First-principles data

When AlTi [C2/m] is calculated with r2SCAN, the density ρ is 3.450 g/cc, the nearest-neighbor distance averaged over all atoms is 2.697 Å, the cell parameter a is 12.55 Å, the lattice constant b is 4.544 Å, the unit-cell edge length c is 7.406 Å and the angle between the a and c axes of the conventional cell is 121.5 °. In the lab, AlTi (P4/mmm) shows a density of 3.9 g/cm³. We ran r2SCAN+D4 on As1 Mg2 P3 Si2 [C2, no. 5] and found that its effective mass of electrons is 0.35 m_e. We ran HSE06 on Ca3 Cl3 P1 [Cmmm, no. 65] and found that its theoretical VBM–CBM gap is 2.80 eV. When Mo at the Nb position in intermetallic NbV₂ [Fd-3m, no. 227] (on 1 of 8 sublattice sites) is calculated with optB88-vdW, the DOS within ~0.4 eV of EF is 1.214 states/eV per atom. We ran r2SCAN on calcium tin oxide (CaSn₂O₅) [Cmcm, no. 63] and found that its theoretical spin-orbit-corrected direct band-gap energy is 2.33 eV. When Mo2TiS6 [P-31m] is calculated with LDA (remark: doubtful: it includes the strain energy of another functional's geometry), the formation energy per atom is -1.02 eV/atom. When a neutral O self-interstitial in cesium iron oxide (Cs₄FeO₃) [P-1, no. 2] (32-atom host supercell) is calculated with evGW0@r2SCAN, the theoretical energy of the lowest unoccupied state relative to the highest occupied state is 1.568 eV. When Ag1 B1 O14 S4 [P2₁/c, no. 14] is calculated with r2SCAN shifted to the HSE06 gap, the refractive index for 589 nm light polarised parallel to the b-axis is 1.56, the index of refraction at 14° to the a-axis for a wavelength of 589 nm is 1.56 and the principal index of refraction at λ = 589 nm with vibration direction 34° from c is 1.58. When cubic iron monosilicide (100) deposited on brownmillerite barium indate (100) is calculated with r2SCAN+rVV10, the shortest interatomic distance across the interface is 1.67 Å. We ran BSE on r2SCAN on F9 O1 V2 [P-1, no. 2] (element: O) and found that its BSE depth of the lowest-energy O K-edge XAS peak below the CBM is 3.2 eV and its O K-edge linear dichroism is 9.17 Mb. When Ag1 C2 O2 [P2₁/c, no. 14] is calculated with r2SCAN+rVV10, the bulk modulus B0 is 43 GPa. When As4 Hf1 Ni3 Pd1 Ti1 Zr1 [Pm, no. 6] is calculated with r2SCAN+SOC (remark: The undoped crystal's own electrons and holes change the coefficient by 10 μV/K or more up to 10²⁰ per cm³ at 300 K, up to 10²¹ at 600 K and up to 10²¹ at 900 K, and the second set's often at heavier doping and lower temperature too. Those values, of which some even have their sign reversed, hang on the overlap, and on giving electrons and holes the same relaxation time. r2SCAN can close a real gap. HSE06 gives these bands no gap), the undoped Seebeck coefficient along the third-best conducting direction at 300 K is -14 μV K⁻¹, the undoped Seebeck coefficient along the third-best conducting direction at 600 K is -54 μV K⁻¹ and the undoped Seebeck coefficient along the third-best conducting direction at 900 K is -85 μV K⁻¹. When intermetallic Ni₅PdCu₆ [Immm, no. 71] is calculated with r2SCAN, the occupation n_3d per Ni atom is 8.9, the barycentre of the filled part of the Ni 3d band referenced to the Fermi energy is -1.48 eV, the occupation n_4d per Pd atom is 9.5, the barycentre of the filled part of the Pd 4d band referenced to the Fermi energy is -3.23 eV, the occupation n_3d per Cu atom is 9.7 and the barycentre of the filled part of the Cu 3d band referenced to the Fermi energy is -2.89 eV. We ran r2SCAN+SOC on conduction electrons in Aurivillius-phase La₂Bi₂Ti₃O₁₂ and found that its thermopower S with 1e+18 carriers/cm³ at 600 K is -561 μV K⁻¹, its thermopower S with 1e+19 carriers/cm³ at 600 K is -364 μV K⁻¹, its thermopower S with 1e+20 carriers/cm³ at 600 K is -186 μV K⁻¹ and its thermopower S with 1e+21 carriers/cm³ at 600 K is -79 μV K⁻¹. We ran HSE06 on sodium manganese gallium oxide (Na₃MnGa₃O₈) [R-3m, no. 166] and found that its theoretical VBM–CBM gap is 4.14 eV. When LaPt2Zn3 [P6/mmm] is calculated with r2SCAN, the average La Bader charge is 1.51 e, the average Pt Bader charge is -1.08 e and the average Zn Bader charge is 0.22 e. When intermetallic Mn₂IrPd₂Be [Pm, no. 6] is calculated with r2SCAN, the atomic volume is 13.4 Å^3/atom. We ran r2SCAN with HSE06 band edges on Mg at the In position in Cu2 In2 S3 Te1 [C2, no. 5] and found that its trap level Et − Ev (0/−) is 0.04 eV and its trap depth Ec − Et (0/−) is 1.00 eV. We ran r2SCAN+rVV10 on barium strontium bismuth sulfide (Ba₃SrBi₂S) [Immm, no. 71] and found that its E above hull is 79 meV/atom, its atomisation energy per atom is 3.87 eV/atom, its density ρ is 5.36 g/cc and its energy of formation including the spin-orbit interaction is -1.458 eV/atom. When BaCa2Ag3 [P4/mmm] is calculated with r2SCAN, the imaginary part of the dielectric constant due to interband transitions at 0.5 eV is 65, the imaginary part of the dielectric constant due to interband transitions at 0.75 eV is 17, the imaginary part of the dielectric constant due to interband transitions at 1 eV is 11, the imaginary part of the dielectric constant due to interband transitions at 1.25 eV is 5.4, the imaginary part of the dielectric constant due to interband transitions at 1.5 eV is 7.5 and the imaginary part of the dielectric constant due to interband transitions at 2 eV is 10. When intermetallic Ba₂LaPt [P4/nmm, no. 129] is calculated with r2SCAN, the DOS at EF with SOC is 0.56 per eV per atom. We ran r2SCAN on intermetallic Ca₂YMg₃ [P4/mmm, no. 123] and found that its λ at the reflectance dip is 440 nm and its reflectance at the dip minimum is 50 %. We ran r2SCAN+rVV10 on phosphorus heptasulfide (P₄S₇) [P2₁/c, no. 14] and found that its atomic volume is 23.8 Å^3/atom. We ran r2SCAN+rVV10 shifted to the HSE06 gap on indium phosphide (InP₅) [Pmc2₁, no. 26] and found that its RI (long-wavelength limit) is 4.06, its high-frequency dielectric constant is 16.5, its index of refraction n for 589 nm light is 4.66, its long-wavelength birefringence is 0.414, its birefringence Δn at 589 nm is 0.530 and its photon energy hν at the 1 per micron onset of direct absorption is 1.20 eV. We ran rVV10 on a two-dimensional structure of bismuth selenobromide (BiSeBr) [P3m1, no. 156] (4 layers thick) and found that its cleavage energy Ecl is 0.36 J/m². When intermetallic Pt₂Ga₂Bi [I4/mmm, no. 139] is calculated with r2SCAN, the rigidity modulus is 35.1 GPa, the modulus of elasticity is 96.1 GPa, the Poisson's ratio is 0.37, the density ρ is 13.2 g/cc, the bulk modulus is 121 GPa and the universal anisotropy index A^U is 0.89. We ran r2SCAN on silver gallium aluminum selenide (Ag₃Ga₂AlSe₆) [I-4, no. 82] and found that its axial strain εa (%) at a volume strain of 1% is 0.28 and its percent change in lattice parameter c per 1% change in volume is 0.44. We ran r2SCAN on H8 N2 O13 P4 Sn1 [P-1, no. 2] and found that its r2SCAN gap without SOC is 5.12 eV. We ran r2SCAN on B3 C13 Cs2 [P6/mmm, no. 191] and found that its atomic volume is 15.2 Å^3/atom. When TeSe2 [P2] is calculated with r2SCAN+rVV10 shifted to the HSE06 gap, the principal index of refraction at λ = 589 nm with vibration direction 10° from c is 4.26, the refractive index for 589 nm light polarised parallel to the b-axis is 4.38 and the RI at 589 nm (almost normal to the bc plane) is 5.31. We ran r2SCAN on intermetallic Ca₅Pb₃ [P6₃/mcm, no. 193] and found that its formation energy E_f of the most favorable swap defect between two different elements is 1.37 eV. When Mg on Dy's site in Na3DyCl6 [P21/c] (in the growth that favours it most) is calculated with r2SCAN+rVV10 with HSE06 band edges, the energy of defect formation with the Fermi level at the gap centre is -0.18 eV.